DFT results

Within rigid-ion Morse (force field), Ca2Ti2SnO8 (space group No. 12) is found to have a unit-cell volume of 341.4 Å³, a number of atoms in the cell of 26 and a volume per atom of 13.13 Å³.

Zn3In2S6 (space group No. 156) was studied in rev-vdW-DF2, where its unit-cell volume equals 239.0 Å³, its number of formula units Z equals 1 and its volume per atom equals 21.73 Å³.

Within PET-OMat-S (machine-learned potential), Rb3AgH4 (space group No. 44) is found to have a unit-cell volume (16 atoms) of 371.4 Å³.

Within PBEsol, GeSe2 (space group No. 92) is found to have a unit-cell volume of 315.0 Å³ and a number of formula units Z of 4.

Within r²SCAN, EuZnSi (space group No. 194) is found to have a unit-cell volume (Z = 2) of 132.0 Å³ and a volume per atom of 22.01 Å³.

Zr2As2TeSe (space group No. 44) was studied in LDA, where its unit-cell volume equals 248.8 Å³ and its number of formula units Z equals 2.

Within r²SCAN, SrCa2In2N4 (space group No. 11) is found to have a unit-cell volume of 305.1 Å³, a number of formula units Z of 2 and a volume per atom of 16.95 Å³.

fluorite HfO2 was studied in MACE-MPA-0 (machine-learned potential), where its unit-cell volume (Z = 4) equals 130.5 Å³ and its volume per atom equals 10.88 Å³.

Ba4PbC3 (space group No. 12) was studied in r²SCAN, where its unit-cell volume equals 523.5 Å³, its number of formula units Z equals 2 and its volume per atom equals 32.72 Å³.

Within r²SCAN, Sc3Zr (space group No. 25) is found to have a unit-cell volume of 97.12 Å³ and a number of formula units Z of 1.

Mg2Pd5Cu (space group No. 55) was studied in r²SCAN, where its unit-cell volume (16 atoms) equals 236.2 Å³.

PdNiSi2 (space group P21) was studied in MACE-MPA-0 (machine-learned potential), where its unit-cell volume (Z = 2) equals 101.5 Å³.

YAg2 (space group No. 139) was studied in PET-MAD (a learned potential that was trained on r2SCAN), at its own relaxed structure and not DFT's, where its unit-cell volume equals 128.0 Å³, its number of atoms in the cell equals 6 and its volume per atom equals 21.34 Å³.

NiPdTe (space group No. 11) was studied in r²SCAN, where its unit-cell volume (Z = 2) equals 100.1 Å³ and its volume per atom equals 16.69 Å³.

Within PBEsol, PtPdCuGa (space group No. 99) is found to have a unit-cell volume (4 atoms) of 54.65 Å³.

Within PBEsol, ScAlN2 (space group Cm) is found to have a unit-cell volume of 234.7 Å³, a number of formula units Z of 6 and a volume per atom of 9.780 Å³.

Within PET-MAD-S 1.6 (machine-learned potential), Be3Hg2S3Te2 (space group No. 119) is found to have a unit-cell volume (Z = 2) of 434.9 Å³.

Within SevenNet-0 (machine-learned potential), CoCu2Au3In6 (space group No. 10) is found to have a unit-cell volume (12 atoms) of 253.2 Å³.

Within r²SCAN, TiCuGa (space group Immm) is found to have a unit-cell volume of 172.7 Å³ and a number of atoms in the cell of 12.

Within r²SCAN, CaNi3Al2 (space group No. 191) is found to have a unit-cell volume of 89.32 Å³ and a number of formula units Z of 1.

alpha-PtO2 (space group P-3m1) was studied in vdW-DF3-opt1, where its unit-cell volume equals 34.45 Å³, its number of atoms in the cell equals 3 and its volume per atom equals 11.48 Å³.

Ba2CeZrO6 (space group R-3) was studied in r²SCAN, where its unit-cell volume (hexagonal axes) equals 480.3 Å³ and its number of atoms in the cell equals 30.

Within MS-B86bl, TiMo2Al2 (space group No. 127) is found to have a unit-cell volume (Z = 2) of 155.6 Å³.

Within PBEsol, TiTaAl2 (space group No. 47) is found to have a unit-cell volume of 64.14 Å³, a number of atoms in the cell of 4 and a volume per atom of 16.04 Å³.

SrYGaO4 (space group No. 107) was studied in PBE, where its unit-cell volume equals 180.7 Å³, its number of formula units Z equals 2 and its volume per atom equals 12.91 Å³.

Within vdW-DF3-opt1, LaNiGe (space group No. 129) is found to have a unit-cell volume (6 atoms) of 121.3 Å³ and a volume per atom of 20.22 Å³.

Within PBE, SbBO3 (space group No. 146) is found to have a unit-cell volume (hexagonal axes, Z = 9) of 1539 Å³.

Sn3Ge5 (space group No. 8) was studied in PBEsol, where its unit-cell volume equals 432.7 Å³ and its number of formula units Z equals 2.

Cr4Ru3Pt9 (space group No. 139) was studied in PBE, where its unit-cell volume equals 465.6 Å³ and its number of atoms in the cell equals 32.

Within PBEsol, CrMoN2 (space group P-3m1) is found to have a unit-cell volume (4 atoms) of 35.47 Å³.

Mn4PtNi (space group No. 65) was studied in PBEsol (remark: doubtful), where its unit-cell volume equals 140.2 Å³ and its number of formula units Z equals 2.

AgZnPS4 (space group Pna21) was studied in r²SCAN, where its unit-cell volume (28 atoms) equals 586.0 Å³.